{"compound": "4H-SiC", "space_group": "P63mc", "system": "Ge on Si's site next to interstitial F", "method": "HSE06", "pairing energy for (Ge_{Si}–Fᵢ) (q = +1) from Ge_{Si} (q = 0) + Fᵢ (q = +1) (energy released on pairing) [eV]": -0.06, "pairing energy for (Ge_{Si}–Fᵢ) (q = -1) from Ge_{Si} (q = 0) + Fᵢ (q = -1) (energy released on pairing) [eV]": 0.08}
{"compound": "CuAu-I ordered GaInAs₂", "system": "Si_{In}-Zn_{Ga}, alloy with ordered site occupancy", "method": "HSE06", "pairing energy for Fermi level at the valence band maximum (energy released on pairing) [eV]": 0.29, "pairing energy for Fermi level in the middle of the gap (energy released on pairing) [eV]": 0.29, "pairing energy for Fermi level at the conduction band minimum (energy released on pairing) [eV]": 0.29, "pairing energy for neutral defects (energy released on pairing) [eV]": 0.92}
{"compound": "monoclinic HfO2", "space_group": "P21/c", "system": "F on O's site next to interstitial N", "method": "HSE06", "remark": "F_O–N_i can rearrange into a lower defect; N_i can rearrange into a lower defect", "pairing energy for Fermi level at the host's own trapped hole's level (energy released on pairing) [eV]": -0.37, "pairing energy for Fermi level in the middle of the gap (energy released on pairing) [eV]": 0.58, "pairing energy for neutral defects (energy released on pairing) [eV]": 3.53}
{"compound": "cubic cadmium(II) telluride", "system": "Ga_{Cd}-Ga_{Cd}", "method": "HSE06", "pairing energy for Fermi level at the valence band maximum (energy released on pairing) [eV]": -0.33, "pairing energy for Fermi level in the middle of the gap (energy released on pairing) [eV]": -0.33, "pairing energy for Fermi level at the conduction band minimum (energy released on pairing) [eV]": 0.03, "pairing energy for neutral defects (energy released on pairing) [eV]": 0.03}
{"compound": "hexagonal boron nitride", "system": "B_{N}-Mg_{B}", "method": "HSE06", "remark": "B_N–Mg_B(-3) has rearranged away from the named sites; B_N–Mg_B(-3) may not be converged", "pairing energy for (B_{N}–Mg_{B}) (q = -3) from B_{N} (q = -2) + Mg_{B} (q = -1) (energy released on pairing) [eV]": 0.10}
{"compound": "hexagonal lanthanum(III) oxide", "space_group": "P-3m1, #164", "system": "Hf_{La}-Va_{La}", "method": "r2SCAN", "remark": "the host may rearrange around v_La(0)", "pairing energy for (Hf_{La}–Va_{La}) (q = +1) from Hf_{La} (q = +1) + Va_{La} (q = 0) (energy released on pairing) [eV]": 0.62}
{"compound": "cubic indium(III) phosphide", "space_group": "F-43m, #216", "system": "Cd_{In}-Zn_{In}", "method": "r2SCAN", "pairing energy for (Cd_{In}–Zn_{In}) (q = -2) from Cd_{In} (q = -1) + Zn_{In} (q = -1) (energy released on pairing) [eV]": -0.28}
{"compound": "cubic yttrium(III) oxide", "system": "Ge_{Y}-Oᵢ", "method": "PBE0", "remark": "the host may rearrange around Ge_Y–O_i(+3)", "pairing energy for (Ge_{Y}–Oᵢ) (q = +3) from Ge_{Y} (q = +1) + Oᵢ (q = +2) (energy released on pairing) [eV]": 0.53}
{"compound": "beta-Ga2O3", "space_group": "C2/m", "system": "Cl on O's site next to In on Ga's site", "method": "HSE06", "pairing energy for (Cl_{O}–In_{Ga}) (q = +1) from Cl_{O} (q = +1) + In_{Ga} (q = 0) (energy released on pairing) [eV]": -0.14}
{"compound": "wurtzite aluminium nitride", "system": "S_{N}-Si_{Al}", "method": "HSE06", "pairing energy for Fermi level at the valence band maximum (energy released on pairing) [eV]": -0.68, "pairing energy for Fermi level in the middle of the gap (energy released on pairing) [eV]": -0.68, "pairing energy for Fermi level at the conduction band minimum (energy released on pairing) [eV]": 1.60, "pairing energy for neutral defects (energy released on pairing) [eV]": 1.72}
{"compound": "carbon", "space_group": "Fd-3m, #227", "system": "Mg_{C}-Cᵢ", "method": "HSE06", "remark": "Mg_C–C_i(+1) has rearranged away from the named sites", "pairing energy for Fermi level in the middle of the gap (energy released on pairing) [eV]": 4.76}
{"compound": "hafnium zirconate", "space_group": "Pc, #7", "system": "W_{Hf}-Hᵢ, alloy with ordered site occupancy", "method": "PBE0", "remark": "some electrons of W_Hf–H_i(-3) may be the host's own", "pairing energy for (W_{Hf}–Hᵢ) (q = -3) from W_{Hf} (q = -2) + Hᵢ (q = -1) (energy released on pairing) [eV]": 0.47}